Ti3C2O2 in R-3m, no. 166 / r2SCAN+rVV10 / unit cell volume (hexagonal axes) 225.8 Å³ / number of atoms in the cell 21 / volume per atom 10.75 Å³
Li2CrNbO4 in P63/mmc, no. 194 / r²SCAN / unit cell volume (16 atoms) 145.6 Å³ / volume per atom 9.100 Å³
Fe in I4/mmm, no. 139 / CHGNet 0.3.0 (machine-learned potential) / unit cell volume (2 atoms) 21.32 Å³
HgZn4Se4Te in Imm2 / vdW-DF3-opt2 / unit cell volume 505.1 Å³ / number of atoms in the cell 20 / volume per atom 25.25 Å³
Ag18Bi5AuSe18 in P1, no. 1 / r2SCAN+rVV10 / unit cell volume (Z = 1) 970.6 Å³ / volume per atom 23.11 Å³
Ca2CoRu3B4 in P-4m2, no. 115 / r²SCAN / unit cell volume 148.1 Å³ / number of atoms in the cell 10 / volume per atom 14.81 Å³
Hg3OCl4 in P213, no. 198 / r²SCAN / unit cell volume 808.3 Å³ / number of formula units Z 4
Ru3HgSiGe in I4/mmm, no. 139 / HSE06 / unit cell volume (Z = 4) 338.0 Å³ / volume per atom 14.08 Å³
hcp Al in P63/mmc, no. 194 / PBEsol / unit cell volume (2 atoms) 32.65 Å³
TaMn4Ru in F-43m, no. 216 / PBEsol / unit cell volume 287.9 Å³ / number of atoms in the cell 24
RuPtAgAl in P-43m, no. 215 / PBEsol / unit cell volume 233.8 Å³ / number of atoms in the cell 16
Pb2CGe in R3m, no. 160 / PBEsol / unit cell volume (hexagonal axes) 254.8 Å³ / number of atoms in the cell 12